DFT results

ScIrBi (space group F-43m, #216) was studied in DFT-LDA, where its unit-cell volume (Z = 4) equals 258.5 Å³.
Within r2SCAN meta-GGA, β-dizinc pyrophosphate is found to have a unit cell volume (22 atoms) of 236.5 Å³.
Within GGA-PBEsol, Ca6AgAuGa4 (space group I4/mmm, #139) is found to have a volume of the unit cell of 564.2 Å³, a number of formula units Z of 2 and a volume per atom of 23.51 Å³.
Within MACE-MPA-0 (machine-learned potential), TaRh2Al (space group Fm-3m) is found to have a volume of the conventional unit cell (Z = 4) of 237.5 Å³ and a volume per atom of 14.84 Å³.
In2AlP3 (space group P3m1, #156) was studied in GGA-PBE, where its unit cell volume (6 atoms) equals 147.4 Å³.
WNi3Ga2 (space group P4/mmm) was studied in r2SCAN-L, where its cell volume V (Z = 1) equals 74.71 Å³ and its volume per atom equals 12.45 Å³.
magnesium tellurite (MgTeO3) (space group R-3, #148) was studied in r2SCAN meta-GGA, where its conventional cell volume (hexagonal axes, 30 atoms) equals 464.4 Å³.
Within rVV10, Mg3HgN2O (space group P4/mmm, #123) is found to have a unit cell volume (Z = 1) of 85.84 Å³.
Pt6Zn2N (space group P4/mmm, #123) was studied in SG4, where its unit-cell volume equals 127.9 Å³ and its number of formula units Z equals 1.
TaMoCuPt (space group Pmmm, #47) was studied in DFT-LDA, where its cell volume equals 57.50 Å³ and its number of atoms in the cell equals 4.
ScInSe2 (space group R-3m, #166) was studied in MACE-MPA-0 (machine-learned potential), where its unit-cell volume (hexagonal axes) equals 310.6 Å³ and its number of atoms in the cell equals 12.
Sc6In2O (space group Fm-3m) was studied in r2SCAN meta-GGA, where its volume of the unit cell equals 722.8 Å³ and its number of atoms in the cell equals 36.